SCAN run on zinc-blende GaAs (F-43m) finished: cell volume V = 182.6 Å³, number of formula units Z = 4
PET-OMAD-S (machine-learned potential) run on LuMoO4Br (P-1, No. 2) finished: volume of the unit cell = 244.5 Å³, number of atoms in the cell = 14, volume per atom = 17.46 Å³
DFT (LDA) run on CdZnPb2Sb4 (I-4, No. 82) finished: cell volume = 522.0 Å³, number of formula units Z = 2
DFT (PBEsol) run on ScAuSnS3 (Cmcm, No. 63) finished: unit cell volume = 518.6 Å³, number of formula units Z = 4, volume per atom = 21.61 Å³
hybrid DFT (HSE06) run on Mg20SiAs12 (Im-3, No. 204) finished: cell volume V = 1398 Å³, number of atoms in the cell = 66
DFT (PBEsol) run on Ti6Ga2C (P4/mmm, No. 123) finished: unit cell volume (Z = 1) = 132.6 Å³
DFT (PBEsol) run on SrGa2 (P6/mmm) finished: cell volume = 74.99 Å³, number of formula units Z = 1, volume per atom = 25.00 Å³
MACE-MPA-0 (machine-learned potential) run on Mo3Rh4Co (Cmm2, No. 35) finished: unit cell volume = 230.2 Å³, number of atoms in the cell = 16
DFT (PBEsol) run on B20 PtAl finished: unit cell volume (Z = 4) = 115.8 Å³
optB88-vdW run on zinc-blende GaN finished: cell volume V = 95.09 Å³, number of atoms in the cell = 8
DFT (PBEsol) run on cubic PbHfO3 (Pm-3m, No. 221) finished: volume of the unit cell = 69.28 Å³, number of formula units Z = 1, volume per atom = 13.86 Å³
LAK run on Na (Im-3m) finished: cell volume = 74.06 Å³, number of atoms in the cell = 2
DFT (r2SCAN) run on NaScCr2O8 (I-4m2, No. 119) finished: volume of the conventional unit cell (24 atoms) = 289.4 Å³
SevenNet-0 (machine-learned potential) run on Mg3Ir2Ag (P4/mmm, No. 123) finished: conventional cell volume (Z = 1) = 97.38 Å³
DFT (PBEsol) run on NaZnAs (P4/nmm, No. 129) finished: conventional cell volume = 119.5 Å³, number of atoms in the cell = 6, volume per atom = 19.92 Å³
PET-OMat-S (machine-learned potential) run on VMnC (I-4m2, No. 119) finished: unit-cell volume (12 atoms) = 125.5 Å³
DFT (LDA) run on KEuPSe4 (P21/m, No. 11) finished: unit-cell volume = 368.6 Å³, number of atoms in the cell = 14
rVV10 run on SnGe3Se2STe (Pm, No. 6) finished: volume of the conventional unit cell = 215.8 Å³, number of formula units Z = 1, volume per atom = 26.98 Å³
DFT (r2SCAN) run on rock-salt KBr finished: unit cell volume = 288.6 Å³, number of atoms in the cell = 8
SCAN run on Ta3C2 (R3m, No. 160) finished: volume of the conventional unit cell (hexagonal axes, Z = 3) = 189.1 Å³, volume per atom = 12.61 Å³
DFT (r2SCAN) run on V12Sn3Bi (Pmmm) finished: volume of the unit cell (Z = 1) = 246.4 Å³
rVV10 run on C2H8AtN (C2/m, No. 12) finished: volume of the conventional unit cell (Z = 4) = 557.5 Å³
DFT (PBE) run on cubic CrN (remark: not the ground state; doubtful) finished: unit cell volume (Z = 4) = 72.26 Å³
r²SCAN+rVV10 run on ThB (Fm-3m, No. 225) finished: cell volume V (8 atoms) = 166.5 Å³, volume per atom = 20.81 Å³